NbScYb₂O₆ in Fm3̄m, cubic by r2SCAN shifted to the HSE06 gap → direct-transition absorption coefficient α(589 nm) 19 per μm, ideal PCE at 0.5 μm absorber thickness (direct transitions only) 24.4 %
Pt₅Ge in C2/m, monoclinic by r2SCAN → calculated E_gap 0.00 eV
Ag₃Sc₂ in I4/mmm, tetragonal, under an applied pressure of 2.5 GPa by r2SCAN → lowest zone-centre optic mode frequency (negative when imaginary) 94.17 cm^-1
platinum ditelluride in P6₃mc, hexagonal by r2SCAN+rVV10 → real dielectric function ε1(633 nm) 4.8, imaginary relative permittivity (2nk) at 633 nm 23
MgTiNiPt in F-43m by r2SCAN → density of states at the Fermi energy 0.30 per eV per atom
W(110)–Mo-terminated Mo₂B(001) interface by r2SCAN+rVV10 → interfacial cleavage energy 6.05 J/m², work of adhesion (lesser of the work of separation and twice the metal surface energy) 6.05 J/m², angle of contact 57 deg, separation between the metal and substrate slabs 2.27 Å
AlAg₂MgSr in I4̄m2, tetragonal by r2SCAN → bare intraband plasma frequency ħω_p 5.64 eV, lowest principal unscreened plasma frequency 4.47 eV, lowest bulk plasmon energy 8.57 eV, Q_LSP (−ε′/ε″) at 633 nm 2.1, solar absorptance αs (opaque) 23 %, visible light transmission (VLT) through a 10 nm film 43 %
Ti4MnBe3 in P4/mmm by r2SCAN → absorptive part ε2 of the interband dielectric function averaged from 800 to 2500 nm 28
InAg₅Te₆ in C2/m, monoclinic by HSE06 → calculated E_gap 0.00 eV
DyKSe₄ in P4/nbm, tetragonal by r2SCAN+rVV10 → cell volume per atom 26.3 A^3/atom
CoSi₃P₃ in P2₁, monoclinic by r2SCAN shifted to the HSE06 gap → calculated onset energy in excess of the band gap Eg 0.26 eV, direct absorption onset at α = 10 μm⁻¹ 2.30 eV, direct-transition absorption coefficient α(589 nm) 0.26 per μm, ideal PCE at 0.5 μm absorber thickness (direct transitions only) 17.2 %
Ba2PuO2(AsO4)2 in C2/m by r2SCAN+U → average Bader volume per Ba atom 25.5 Å3, average Bader volume per Pu atom 14.5 Å3, average Bader volume per As atom 8.0 Å3, average Bader volume per O atom 16.7 Å3
MnSr₃Br₈ in C222, orthorhombic by HSE06 → magnitude of the largest Mn magnetic moment within atomic spheres 4.58 Bohr magnetons
PbAlPd₂ in P2₁/c, monoclinic by HISS+SOC → density of states within about 0.4 eV of the Fermi energy 0.270 states/eV per atom
Hf2MnRh in P4/mmm by PET-OMat-S (machine-learned potential) (remark: without LO-TO splitting) → ω_max(Γ) 234 cm^-1
titanium dioxide in C2/m, monoclinic by r2SCAN → shear elastic modulus 40 GPa, elastic modulus (E) 104 GPa; vs lab value: TiO2 (phase not stated): Young's modulus = 282 GPa (ceramic, 298 K, extrapolated to zero porosity); TiO2 (rutile, P42/mnm): shear modulus = 108.1 GPa (isotropic polycrystalline average)
Pt₃Co₃Ti₂ in Pmmm, orthorhombic by r2SCAN → shear elastic modulus 119 GPa, elastic modulus (E) 301 GPa
BaTl2 in P63/mmc, (10-10) surface, ending in half a plane of Ba over Tl by r2SCAN → out-of-plane displacement of outer barium atoms (positive away from the slab centre) -0.37 Å
Nb₃Ta₅O₁₂ in P1, triclinic by HSE06 → calculated smallest direct band-gap energy Eg,dir 1.11 eV, calculated Eg^SOC 0.97 eV, mass per unit volume 8.41 g/cm^3, energy above the convex hull of competing phases -2 meV atom⁻¹
TaGaCaO₅ in C2/c, monoclinic, free holes by HSE06 + spin-orbit coupling → maximum S²σ/τ at room temperature 14 ×10¹⁰ W/(m K² s), maximum S²σ/τ at 600 K 27 ×10¹⁰ W/(m K² s), maximum S²σ/τ at 900 K 32 ×10¹⁰ W/(m K² s)
PdCuHf₂ in Pmm2, orthorhombic, 3/3 SL by PBEsol → density of states within about 0.4 eV of the Fermi energy 0.584 states/eV per atom
crystalline TaVN₂/Al₂O₃ by r2SCAN with HSE06 band edges (remark: a learned potential made the glass; doubtful) → hole injection barrier 5.15 eV
C₁₄H₈N₄S₆ in P1̄, triclinic by HSE06 → calculated E_gap 1.26 eV
YCuOSe in P4/nmm, (001) surface by r2SCAN (remark: may be polar) → surface energy σ 1.63 J/m²
Mn₅HgCl₁₂ in C2/m, monoclinic by r2SCAN+U+rVV10 → distance between the nearest manganese and chlorine atoms 2.54 Å, distance between the nearest mercury and chlorine atoms 2.67 Å
Bi₈Lu₇CaO₃₂ in P1, triclinic by B3LYP (remark: the magnetic order is undecided) → site magnetic moment (max.) 0.49 Bohr magnetons, magnetisation μ0M 0.02 T
Pbcm CaNb₂O₄(010)/P4₂/mmc PtS(110) heterojunction by r2SCAN+rVV10 with HSE06 band edges → valence-band edge of CaNb₂O₄ above that of PtS 1.08 eV, conduction-band edge of CaNb₂O₄ above that of PtS 1.61 eV
Zn₁₁RhSc in C2/m, monoclinic by r2SCAN → CIELAB lightness L* 79, CIE a* 3, b* (CIELAB color) 1, metric chroma C*ab 3
MgCd2S3 in P-3m1, +4.5% biaxial strain in the (0001) plane by AM05 → total (electronic + ionic) dielectric constant 37.9
SrSbAsO6 in P312 by r2SCAN → average on-site force constant of Sr 103 N/m, average on-site force constant of Sb 630 N/m, average on-site force constant of As 557 N/m, average on-site force constant of O 253 N/m
double perovskite NbScBa₂O₆ by r2SCAN → calculated E_gap 3.22 eV
Tl2MgCl2I2 in I4/mmm, at 1.5 GPa by HSE06+BSE → binding energy Eb of the lowest-energy direct exciton 0.378 eV, optical gap (lowest bright exciton) 3.450 eV, real part of the complex refractive index at 589 nm with excitonic effects 2.555